When Ba2Ag5CmS6 [C2/m] is calculated with DFT (r2SCAN), the centroid of the occupied Cm 5f PDOS (VBM set to zero) is -2.84 eV, the 3p orbital population per S atom (occupied states) is 5.0 and the barycentre of the filled part of the S 3p band referenced to the valence band edge Ev is -2.61 eV.